Computed values

Within HSE06, PbB26O40 (space group C2) is found to have a net moment of 0.00 μB per formula unit. TiAu5As (space group P4/mmm) was studied in r²SCAN (remark: another spin order may be lower), where its total spin moment equals 0.95 μB per formula unit. zinc-blende indium mononitride was studied in HSE06, where its net magnetic moment per formula unit equals 0.00 μB. Within r²SCAN, Li3BiO4 (space group P2/c) is found to have a net magnetic moment per formula unit of 0.00 μB. TiNbB4 (space group P6/mmm) was studied in r²SCAN, where its total spin moment per formula unit equals 0.00 μB. Ba7In3O2 (space group Cmmm) was studied in rev-vdW-DF2, where its magnetic moment per formula unit equals 0.00 μB. Within r²SCAN, NpFe2Si2 (space group I4/mmm) is found to have a net moment of 0.00 μB/formula unit. Within r²SCAN, Sr2CaF6 (space group Immm) is found to have a net magnetic moment of 0.00 μB per formula unit.